Simulation summary

lithium thallium vanadium fluoride LiTl$_{2}$V$_{3}$F$_{12}$ in R-3m, no. 166 by r²SCAN+U → m$_{n}$* parallel to the (001) plane 6.6 m₀, effective electron mass in the c direction 12 m₀
MgMnFeO4 in P4122 by r²SCAN+U → m$_{n}$* parallel to the (001) plane 1.7 m₀, effective electron mass in the c direction 11 m₀
CdGa$_{2}$I$_{2}$Br$_{2}$ in C2/m, no. 12 by r²SCAN+rVV10 → m$_{e}$* along b 0.46 m₀, effective electron mass at 10° to the c direction 0.72 m₀, electron effective mass m* along a direction tilted 10° from the reciprocal axis a* 1.9 m₀
LuCr4Am3O12 in Pm by r²SCAN+U → m$_{e}$* along b 6.7 m₀, electron mass parallel to the a-axis 7.1 m₀
SrPb2Br6·5H2O in C2/c by DFT (r2SCAN) → m$_{e}$* at 3° from [10−1] 1.2 m₀, m$_{e}$* along b 1.5 m₀, electron effective mass in a direction tilted 20 degrees from the perpendicular to the ab plane 2.4 m₀
BaGaIrO6 in P312 by DFT (r2SCAN) → m$_{n}$* parallel to the (001) plane 17 m₀, effective electron mass in the c direction 42 m₀
Tl3Y2SbS6 in C2/m by r²SCAN+rVV10 → m$_{e}$* at 5° from [10−1] 0.15 m₀, effective mass of electrons in the [101] direction 0.41 m₀, m$_{e}$* along b 0.48 m₀
lithium lead cadmium fluoride Li$_{2}$PbCdF$_{8}$ in Cmmm, no. 65 by DFT (r2SCAN) → m$_{e}$* along b 0.68 m₀, effective electron mass in the c direction 1.2 m₀, electron mass parallel to the a-axis 1.4 m₀
thallium dysprosium telluride TlDyTe$_{2}$ in R-3m, no. 166 by r²SCAN+rVV10 → m$_{n}$* parallel to the (001) plane 0.39 m₀, effective electron mass in the c direction 5.0 m₀
C24H20CdN10O6 in P-1 by r²SCAN+rVV10 → m$_{e}$* at 5° from [1−10] 1.2 m₀, effective electron mass at 6° to the c direction 24 m₀, m$_{e}$* at 18° from [110] 28 m₀
magnesium niobate in P2$_{1}$/c, no. 14 by DFT (r2SCAN) → m$_{e}$* at 4° from [10−1] 7.3 m₀, effective electron mass m*$_{e}$ (⊥ to that direction) 1.6 m₀
C15H20ClNO3 in P-1 by r²SCAN+rVV10 → m$_{e}$* at 8° from [111] 3.9 m₀, effective electron mass at 20° to the a direction 15 m₀
lithium nickel iron oxide Li$_{3}$NiFe$_{3}$O$_{8}$ in R-3m, no. 166 by r²SCAN+U → m$_{n}$* parallel to the (001) plane 1.0 m₀, effective electron mass in the c direction 2.2 m₀
sodium americium chloride Na$_{2}$AmCl$_{6}$ in P4$_{2}$/mnm, no. 136 by r²SCAN+rVV10 → m$_{n}$* parallel to the (001) plane 50 m₀, effective electron mass in the c direction 30 m₀
rubidium lanthanum scandium selenide Rb$_{4}$La$_{3}$ScSe$_{8}$ in R-3m, no. 166 by r²SCAN+rVV10 → m$_{n}$* parallel to the (001) plane 0.65 m₀, effective electron mass in the c direction 1.2 m₀
CuC$_{10}$N$_{2}$H$_{8}$Br$_{4}$ in P-1, no. 2 by r²SCAN+rVV10 → effective electron mass at 9° to the a direction 14 m₀, effective electron mass at 4° to the c direction 15 m₀
C$_{11}$H$_{8}$N$_{2}$OPbS in P-1, no. 2 by r²SCAN+rVV10 → effective electron mass at 10° to the a direction 4.0 m₀, electron effective mass in a direction tilted 10 degrees from the perpendicular to the ab plane 12 m₀, electron effective mass m* along a direction tilted 7° from the reciprocal axis b* 47 m₀
(H$_{3}$O)K(HSO$_{4}$)$_{2}$ in P2$_{1}$/c, no. 14 by DFT (r2SCAN) → m$_{e}$* along b 0.56 m₀, effective electron mass at 8° to the c direction 0.58 m₀, electron effective mass m* along a direction tilted 8° from the reciprocal axis a* 0.59 m₀
In$_{2}$SnI$_{2}$Cl$_{2}$ in Immm, no. 71 by r²SCAN+rVV10 → electron mass parallel to the a-axis 0.35 m₀, m$_{e}$* along b 0.36 m₀, effective electron mass in the c direction 1.6 m₀
C$_{10}$H$_{4}$ClMnO$_{4}$S in P-1, no. 2 by r²SCAN+rVV10 → conduction-band effective mass at 10° to the b direction 8.2 m₀, m$_{e}$* at 19° from [1−11] 20 m₀, electron effective mass m* along a direction tilted 17° from the reciprocal axis a* 41 m₀
KPd2F5 in Pnma by DFT (r2SCAN) → effective electron mass in the c direction 9.0 m₀, electron mass parallel to the a-axis 14 m₀, m$_{e}$* along b 16 m₀